Calculated properties

Compound & Symmetry & System & Method & Result & experimental value \\
\hline
TaTi3C4 & Pm-3m & - & DFT (PBEsol) & mean linear thermal expansion coefficient at 300 K 5.466 10⁻⁶/K; mean Grüneisen parameter at 300 K 1.659; heat capacity at constant pressure at 300 K 141.76 J/(mol K); entropy at 298.15 K 114.16 J/(mol K) & - \\
KLi2BN2 & I4/mmm & - & PBEsol, harmonic, at constant volume & harmonic heat capacity at 298 K by PBEsol 108.6 J/(mol K) & - \\
hexagonal-diamond Ge & P63/mmc & started as lonsdaleite & PET-OMAD-S (machine-learned potential) & entropy at 298.15 K 33.19 J/(mol K) & Ge (phase not stated): standard entropy = 7.432 cal/(mol K) (298 K, crystalline) \\
La3BS6 & Cmc21 & - & a learned potential, harmonic, on a structure that the potential relaxed and DFT didn't & ratio of the lowest phonon gap's upper edge to its lower (1 if there is no gap) by a learned potential 1.09; zero-point energy by a learned potential 43.3 meV per atom; vibrational entropy at 298 K by a learned potential 287 J/(mol K) & - \\
β-CsCl & - & - & DFT (PBEsol) & mean linear thermal expansion coefficient at 300 K 35.20 10⁻⁶/K; mean Grüneisen parameter at 300 K 1.580; heat capacity at constant pressure at 300 K 51.68 J/(mol K); entropy at 298.15 K 104.50 J/(mol K) & CsCl (CsCl structure, Pm-3m): linear thermal expansion coefficient = 45.6 10⁻⁶/K (270 K, optical interference); CsCl (Pm-3m): Grüneisen parameter = 2.04, heat capacity = 12.6 cal/(mol K) (298 K), standard entropy = 101.17 J/(mol K) (298 K) \\
rock-salt TaC & Fm-3m & at 2.5 GPa & DFT (PBEsol) & mean linear thermal expansion coefficient at 300 K 5.091 10⁻⁶/K; mean Grüneisen parameter at 300 K 1.943; heat capacity at constant pressure at 300 K 37.06 J/(mol K); entropy at 298.15 K 40.96 J/(mol K) & TaC (Fm-3m) at ambient pressure: heat capacity = 8.76 cal/(mol K) (298.15 K, low-temperature calorimetry), standard entropy = 10.1 cal/(mol K) (298 K); TaC (cubic, Fm-3m) at ambient pressure: linear thermal expansion coefficient = 6.7 10⁻⁶/K \\
La4Bi3Sb & Pm-3m & - & DFT (PBEsol) & mean linear thermal expansion coefficient at 300 K 10.73 10⁻⁶/K; mean Grüneisen parameter at 300 K 1.493; heat capacity at constant pressure at 300 K 198.64 J/(mol K); entropy at 298.15 K 369.84 J/(mol K) & - \\
LiAuTe & F-43m & element: Te & a learned potential, harmonic, at constant volume, on a structure that the potential relaxed and DFT didn't & harmonic heat capacity at 298 K by a learned potential 71.1 J/(mol K) & - \\
LiPdIn2 & Fm-3m & - & DFT (PBEsol) & lowest optical phonon at the zone centre (negative if imaginary) 124.1 cm⁻¹; mean linear thermal expansion coefficient at 300 K 19.38 10⁻⁶/K; mean Grüneisen parameter at 300 K 2.123; heat capacity at constant pressure at 300 K 97.84 J/(mol K); entropy at 298.15 K 151.12 J/(mol K) & - \\
Ba2CuO2Br & R-3m & - & DFT (PBEsol) & lowest optical phonon at the zone centre (negative if imaginary) 43.61 cm⁻¹; mean linear thermal expansion coefficient at 300 K 11.55 10⁻⁶/K; mean Grüneisen parameter at 300 K 1.087; heat capacity at constant pressure at 300 K 136.14 J/(mol K); entropy at 298.15 K 216.48 J/(mol K) & - \\
UCo2B2 & I4/mmm & - & PBEsol, harmonic, at constant volume & harmonic heat capacity at 298 K by PBEsol 102.0 J/(mol K) & - \\
Cd3STe2 & I-4m2 & - & PET-OMAD-S (machine-learned potential) & lowest optical phonon at the zone centre (negative if imaginary) 31.64 cm⁻¹; mean linear thermal expansion coefficient at 300 K 4.062 10⁻⁶/K; mean Grüneisen parameter at 300 K 0.419; heat capacity at constant pressure at 300 K 144.42 J/(mol K); entropy at 298.15 K 265.26 J/(mol K) & - \\